Calculated properties

According to r²SCAN + SOC, electrons in TlHPO3 (space group P21/c) has a Seebeck coefficient at 300 K (doping 1e+18 per cm³) of -578 μV/K, a Seebeck coefficient at 300 K (doping 1e+19 per cm³) of -381 μV/K, a Seebeck coefficient at 300 K (doping 1e+20 per cm³) of -196 μV/K and a Seebeck coefficient at 300 K (doping 1e+21 per cm³) of -58 μV/K. At the HSE06 + SOC level, mobile electrons in Cs(NH3)NH2 (space group #62) shows a Seebeck coefficient at 300 K (doping 1e+18 per cm³) of -381 μV/K, a Seebeck coefficient at 300 K (doping 1e+19 per cm³) of -192 μV/K and a Seebeck coefficient at 300 K (doping 1e+20 per cm³) of -58 μV/K. According to HSE06 + SOC, holes in RbLiCrO4 (space group P31c) has a Seebeck coefficient at 300 K (doping 1e+18 per cm³) of 746 μV/K, a Seebeck coefficient at 300 K (doping 1e+19 per cm³) of 548 μV/K, a Seebeck coefficient at 300 K (doping 1e+20 per cm³) of 352 μV/K and a Seebeck coefficient at 300 K (doping 1e+21 per cm³) of 174 μV/K. At the HSE06 + SOC level, mobile electrons in BaTa2O3(AsO4)2 (space group #166) shows a Seebeck coefficient at 300 K (doping 1e+18 per cm³) of -511 μV/K, a Seebeck coefficient at 300 K (doping 1e+19 per cm³) of -312 μV/K, a Seebeck coefficient at 300 K (doping 1e+20 per cm³) of -119 μV/K and a Seebeck coefficient at 300 K (doping 1e+21 per cm³) of -45 μV/K. At the r²SCAN + SOC level, mobile electrons in ordered Mg0.75Hg0.25Se (space group #215) shows a Seebeck coefficient at 300 K (doping 1e+18 per cm³) of -272 μV/K, a Seebeck coefficient at 300 K (doping 1e+19 per cm³) of -106 μV/K and a Seebeck coefficient at 300 K (doping 1e+20 per cm³) of -31 μV/K. At the HSE06 + SOC level, free holes in Ba2Sr3CaMg2Si4O16 (space group #6) shows a Seebeck coefficient at 300 K (doping 1e+18 per cm³) of 741 μV/K, a Seebeck coefficient at 300 K (doping 1e+19 per cm³) of 543 μV/K, a Seebeck coefficient at 300 K (doping 1e+20 per cm³) of 347 μV/K and a Seebeck coefficient at 300 K (doping 1e+21 per cm³) of 167 μV/K. At the HSE06 + SOC level, free holes in SrZrO3 (strontium zirconium oxide) (space group #63) shows a Seebeck coefficient at 300 K (doping 1e+18 per cm³) of 671 μV/K, a Seebeck coefficient at 300 K (doping 1e+19 per cm³) of 473 μV/K, a Seebeck coefficient at 300 K (doping 1e+20 per cm³) of 279 μV/K and a Seebeck coefficient at 300 K (doping 1e+21 per cm³) of 119 μV/K. At the r²SCAN + SOC level, electrons in CdS (space group P63mc) shows a Seebeck coefficient at 300 K (doping 1e+18 per cm³) of -259 μV/K and a Seebeck coefficient at 300 K (doping 1e+19 per cm³) of -96 μV/K. At the r²SCAN + SOC level, electrons in Sr2MgAsP (space group Cmc21) shows a Seebeck coefficient at 300 K (doping 1e+18 per cm³) of -407 μV/K, a Seebeck coefficient at 300 K (doping 1e+19 per cm³) of -217 μV/K, a Seebeck coefficient at 300 K (doping 1e+20 per cm³) of -73 μV/K and a Seebeck coefficient at 300 K (doping 1e+21 per cm³) of -35 μV/K. At the r²SCAN + SOC level, free holes in TbPdAs (space group #62) (remark: The undoped crystal's own electrons and holes change the coefficient by 10 μV/K or more up to 10¹⁹ per cm³ at 300 K, up to 10²⁰ at 600 K and up to 10²⁰ at 900 K, and the second set's often at heavier doping and lower temperature too. Those values, of which some even have their sign reversed, hang on the overlap, and on giving electrons and holes the same relaxation time. r2SCAN can close a real gap. In the DFT code and without spin-orbit coupling, HSE06 gives these bands no gap) shows a Seebeck coefficient at 300 K (doping 1e+18 per cm³) of 13 μV/K, a Seebeck coefficient at 300 K (doping 1e+19 per cm³) of 69 μV/K and a Seebeck coefficient at 300 K (doping 1e+20 per cm³) of 54 μV/K. At the r²SCAN + SOC level, mobile electrons in PbSe (lead(II) selenide) (space group #186) (remark: The undoped crystal's own electrons and holes change the coefficient by 10 μV/K or more up to 10¹⁹ per cm³ at 300 K, up to 10¹⁹ at 600 K and up to 10²⁰ at 900 K, and the second set's often at heavier doping and lower temperature too. Those values hang on the gap, and on giving electrons and holes the same relaxation time. r2SCAN usually makes a gap too narrow. HSE06 gives these bands a gap of 0.11 eV) shows a Seebeck coefficient at 300 K (doping 1e+18 per cm³) of -40 μV/K, a Seebeck coefficient at 300 K (doping 1e+19 per cm³) of -218 μV/K, a Seebeck coefficient at 300 K (doping 1e+20 per cm³) of -100 μV/K and a Seebeck coefficient at 300 K (doping 1e+21 per cm³) of -27 μV/K. According to r²SCAN + SOC, free holes in γ-gallium(II) selenide has a Seebeck coefficient at 300 K (doping 1e+18 per cm³) of 433 μV/K, a Seebeck coefficient at 300 K (doping 1e+19 per cm³) of 240 μV/K, a Seebeck coefficient at 300 K (doping 1e+20 per cm³) of 85 μV/K and a Seebeck coefficient at 300 K (doping 1e+21 per cm³) of 20 μV/K. At the r²SCAN + SOC level, electrons in LaY3(BO3)4 (space group R32) (remark: The electrons are so heavy that they may hop rather than move in bands, which the calculation assumes) shows a Seebeck coefficient at 300 K (doping 1e+18 per cm³) of -753 μV/K, a Seebeck coefficient at 300 K (doping 1e+19 per cm³) of -554 μV/K, a Seebeck coefficient at 300 K (doping 1e+20 per cm³) of -356 μV/K and a Seebeck coefficient at 300 K (doping 1e+21 per cm³) of -155 μV/K. According to r²SCAN + SOC, mobile electrons in CdPtF6 (space group #148) has a Seebeck coefficient at 300 K (doping 1e+18 per cm³) of -714 μV/K, a Seebeck coefficient at 300 K (doping 1e+19 per cm³) of -516 μV/K, a Seebeck coefficient at 300 K (doping 1e+20 per cm³) of -320 μV/K and a Seebeck coefficient at 300 K (doping 1e+21 per cm³) of -136 μV/K. According to r²SCAN + SOC, holes in LiCuO (space group I4/mmm) (remark: The undoped crystal's own electrons and holes change the coefficient by 10 μV/K or more up to 10¹⁸ per cm³ at 900 K, and the second set's often at heavier doping and lower temperature too. Those values hang on the gap, and on giving electrons and holes the same relaxation time. r2SCAN usually makes a gap too narrow. HSE06 gives these bands a gap of 2.29 eV) has a Seebeck coefficient at 300 K (doping 1e+18 per cm³) of 629 μV/K, a Seebeck coefficient at 300 K (doping 1e+19 per cm³) of 431 μV/K, a Seebeck coefficient at 300 K (doping 1e+20 per cm³) of 239 μV/K and a Seebeck coefficient at 300 K (doping 1e+21 per cm³) of 86 μV/K. According to HSE06 + SOC, mobile electrons in CdCl2-type cadmium(II) bromide has a Seebeck coefficient at 300 K (doping 1e+18 per cm³) of -330 μV/K, a Seebeck coefficient at 300 K (doping 1e+19 per cm³) of -149 μV/K and a Seebeck coefficient at 300 K (doping 1e+20 per cm³) of -40 μV/K.